Computed values

hexagonal LaRh2Al9 in P6/mmm, hexagonal was studied in r2SCAN meta-GGA, where its 5d orbital population per La atom (occupied states) equals 2.0, its occupied La 5d band center relative to the Fermi level equals -2.59 eV, its 4f orbital population per La atom (occupied states) equals 0.2, its occupied La 4f band center relative to the Fermi level equals -1.61 eV, its 4d orbital population per Rh atom (occupied states) equals 8.5 and its occupied Rh 4d band center relative to the Fermi level equals -4.32 eV.
tetragonal U2Ni2Sn in P4/mbm, tetragonal was studied in r2SCAN meta-GGA, where its 5s orbital population per Sn atom (occupied states) equals 1.2, its occupied Sn 5s band center relative to the Fermi level equals -7.80 eV, its 5p orbital population per Sn atom (occupied states) equals 2.5 and its occupied Sn 5p band center relative to the Fermi level equals -2.86 eV.
Within r²SCAN+U, γ-MnO(OH) is found to have an elastic constant C46 of -12.4 GPa.
Within HSE06 hybrid DFT, tetragonal Ti4Ru4C3N in I4mm, tetragonal is found to have a V/N of 11 Å3/atom.
A Zr atom occupying an Al lattice site in cubic AlN in F-43m, cubic (1 in 27) was studied in DFT (PBEsol) (remark: doubtful), where its cell spin magnetic moment equals 0.333 μB and its largest single-site spin moment (m_max) equals 0.020 μB.
Within r2SCAN meta-GGA, monoclinic Sc2AlN3 in C2/m, monoclinic (+0.75% shear strain between [010] and [100]) is found to have a lowest Γ-point phonon frequency excluding acoustic modes (imaginary reported as negative) of 85.38 cm⁻¹.
LiBaCeS3 in Cmcm was studied in r²SCAN+rVV10, where its m_e* equals 0.59 m₀.
Within HSE06 hybrid DFT, orthorhombic Y2ThSiON4 in Fmm2, orthorhombic is found to have a calculated min. direct gap of 2.66 eV and a calculated band gap in the presence of spin-orbit coupling of 2.67 eV.
Within r²SCAN+U, NASICON-type Na3Fe2(PO4)3 in C2/c, monoclinic is found to have an elastic constant C46 of -1.5 GPa.
Within r2SCAN meta-GGA, tetragonal PdAl4Si in I4_1/amd, tetragonal is found to have an imaginary part of the interband dielectric function at 3 eV of 21 and an imaginary part of the interband dielectric function at 5 eV of 6.3.
monoclinic KTi(SO4)2·H2O in P2_1/m, monoclinic was studied in r²SCAN+U, where its Bader partial charge averaged over K sites equals 0.90 e, its Bader partial charge averaged over Ti sites equals 2.17 e, its Bader partial charge averaged over H sites equals 0.66 e, its Bader partial charge averaged over S sites equals 4.09 e and its Bader partial charge averaged over O sites equals -1.40 e.
rhombohedral La2YZn2Ga2 in R-3m, rhombohedral was studied in r2SCAN meta-GGA, where its EFG V_zz (La) equals 3.54 ×10²¹ V/m², its asymmetry parameter η of the La EFG tensor equals 0.00, its magnitude of C_Q(La) equals 17.7 MHz, its max. NQR freq. (La) equals 3.78 MHz, its EFG V_zz (Y) equals -1.73 ×10²¹ V/m² and its asymmetry parameter η of the Y EFG tensor equals 0.00.
Within r2SCAN meta-GGA, hexagonal Zr3NiAu2Zn3 in P-62m, hexagonal is found to have an imaginary part of the interband dielectric function at 3 eV of 13 and an imaginary part of the interband dielectric function at 5 eV of 8.5.
Within r2SCAN meta-GGA, Ag2CuGaS4 in I-4 is found to have a spin polarization P at the Fermi energy of 8 %.
PdAlCl6 in P-1 (on the lattice of PdGaCl6) was studied in DFT (PBEsol) (remark: doubtful: the average over energy may be far from the value at the Fermi level itself, and can even change the other way), where its N(E) within ~0.2 eV of E_F equals 0.648 states/eV per atom.
Within r2SCAN meta-GGA, CePtH in Cmcm is found to have an EFG V_zz (H) of -0.09 ×10²¹ V/m², a magnitude of C_Q(H) of 0.0060 MHz and a max. NQR freq. (H) of 0.0048 MHz.
Within DSH, orthorhombic CS2 in Cmce, orthorhombic (+3% biaxial strain in the (010) plane) is found to have a calculated minimum vertical band gap of 6.138 eV.
Within r2SCAN meta-GGA, a-Fe50Co36B14 (at.%) (remark: a learned potential made the glass) is found to have a ρ of 7.87 g/cm^3.
orthorhombic Ag8InSn3 in Imm2, orthorhombic was studied in DFT (PBEsol), where its calculated band gap E_g equals 0.0 eV.
Within r2SCAN meta-GGA, KLaO2 in P63/mmc (at 10 GPa) is found to have an isotropic shear modulus μ (Hill approximation) of 46.32 GPa, a polycrystalline Young's modulus (Hill) of 122.3 GPa, an elastic stiffness c11 of 210.1 GPa, an elastic stiffness c12 of 99.31 GPa and an elastic stiffness c13 of 72.51 GPa.
tetragonal SrAlCmO4 in I4mm, tetragonal was studied in r²SCAN shifted to the HSE06 gap, where its refractive index n (λ → ∞) equals 1.98, its electronic contribution to the dielectric constant equals 3.91, its optical constant n at 589 nm equals 2.01, its birefringence Δn at long wavelengths equals 0.015, its birefringence at 589 nm equals 0.014 and its Abbe number equals 45.
An O atom occupying a P lattice site in a sheet of GeP (1 in 18) was studied in r2SCAN meta-GGA, where its unit cell dimension a equals 3.609 Å, its height difference Δz between the highest and lowest atoms equals 4.627 Å, its average distance from the impurity site to the 3 nearest atoms equals 2.014 Å and its relative change in area per atom equals -1.228 %.
Within r2SCAN meta-GGA, rhombohedral V3Mo3Si2 in R32, rhombohedral is found to have a V/N of 14 Å3/atom.
Within HSE06 hybrid DFT, monoclinic ordered Rb0.25Li0.75O in C2/m, monoclinic is found to have a calculated band gap E_g of 3.9 eV.